- YAuGa5 [P4/mmm]: r2SCAN Y-site Vzz -0.35 ×10²¹ V/m², EFG asymmetry parameter η at the Y site 0.00
- Ca8P5Br [I-4]: r2SCAN Br-site Vzz 0.69 ×10²¹ V/m², EFG asymmetry parameter η at the Br site 0.00, magnitude of the Br quadrupole coupling constant 5.19 MHz, Br NQR frequency ν_NQR (highest line) 2.59 MHz
- La6Mg23C [Fm-3m]: r2SCAN La-site Vzz -3.55 ×10²¹ V/m², EFG asymmetry parameter η at the La site 0.00, magnitude of the La quadrupole coupling constant 17.7 MHz, La NQR frequency ν_NQR (highest line) 3.79 MHz, C-site Vzz 0.00 ×10²¹ V/m²
- Y2NpO6 [#136]: r²SCAN+U Y-site Vzz 6.76 ×10²¹ V/m², EFG asymmetry parameter η at the Y site 0.42